First-principles data

1. BaCoCu2 [R-3m]: HISS (remark: doubtful: the cell isn't fully relaxed) unit cell volume (hexagonal axes, Z = 3) 273.0 Å³, volume per atom 22.75 Å³
2. N4Nb2VZr [P3m1]: DFT-PBEsol unit cell volume (8 atoms) 81.92 Å³
3. AsGa6Sb5 [Cm]: WC unit cell volume 673.8 Å³, number of atoms in the cell 24, volume per atom 28.07 Å³
4. Al2NiPtTi2 [P-6m2]: DFT-PBEsol unit-cell volume 85.97 Å³, number of formula units Z 1, volume per atom 14.33 Å³
5. TiMnCo3Sn [P3m1]: DFT-r2SCAN volume of the conventional unit cell (Z = 1) 79.38 Å³, volume per atom 13.23 Å³
6. ordered Zr0.5Hf0.5SeTe [P2/m]: rVV10 cell volume V (6 atoms) 173.3 Å³, volume per atom 28.88 Å³
7. SiTe8V4 [F-43m]: DFT-r2SCAN (remark: doubtful) volume of the unit cell 1381 Å³, number of atoms in the cell 52, volume per atom 26.56 Å³
8. HNaSZn [R-3m]: optB88-vdW unit cell volume (hexagonal axes) 400.9 Å³, number of formula units Z 6
9. Hg2Sn2Sr3 [Immm]: PET-MAD-S 1.6 (machine-learned potential) (remark: doubtful: it relaxed to a cell whose proportions differ from the given one's by over 8%) unit-cell volume 457.1 Å³, number of atoms in the cell 14
10. FeHMnO3 [Cmc21]: r2SCAN+U+rVV10 volume of the unit cell 477.1 Å³, number of formula units Z 8
11. Ge3Ni4Si [Pm]: DFT-PBE unit cell volume 108.4 Å³, number of formula units Z 1, volume per atom 13.55 Å³
12. RbKNaP [P63mc]: SOGGA11 (remark: doubtful: it relaxed to a cell whose proportions differ from the given one's by over 8%) unit cell volume 318.2 Å³, number of formula units Z 2
13. BeCd4Se8Zn3 [Pm]: DFT (LDA) cell volume 375.4 Å³, number of formula units Z 1, volume per atom 23.46 Å³
14. BaMgCd4Sb4 [P2/m]: DFT-r2SCAN unit cell volume 299.0 Å³, number of formula units Z 1
15. CuPt-ordered AsGa2Sb [R3m]: PET-OMat-S (machine-learned potential) unit-cell volume (hexagonal axes) 322.9 Å³, number of formula units Z 3
16. Al12As8PSb3 [Cm]: PET-MAD-S 1.6 (machine-learned potential) cell volume 1164 Å³, number of atoms in the cell 48
17. dolomite-type BaTi(BO3)2 [R-3]: r2SCANh volume of the conventional unit cell (hexagonal axes, Z = 3) 358.8 Å³, volume per atom 11.96 Å³
18. Ni5AuZn6 [Pmmm]: DFT-PBEsol unit cell volume 145.4 Å³, number of atoms in the cell 12
19. HfPd4Al3 [R-3m]: DFT-r2SCAN unit-cell volume (hexagonal axes, Z = 3) 366.4 Å³
20. NaLi7Se4 [P-43m]: DFT-PBEsol volume of the unit cell 226.6 Å³, number of atoms in the cell 12, volume per atom 18.89 Å³
21. GaPt2Sn [Fdd2]: DFT-r2SCAN cell volume V (64 atoms) 1182 Å³, volume per atom 18.47 Å³
22. HfN6Na2Zr3 [Cm]: DFT-r2SCAN conventional cell volume 308.3 Å³, number of formula units Z 2, volume per atom 12.85 Å³
23. B1 NpS: DFT-HSE06 cell volume (8 atoms) 171.0 Å³
24. CaINZn [Pmma]: DFT-r2SCAN conventional cell volume (8 atoms) 204.1 Å³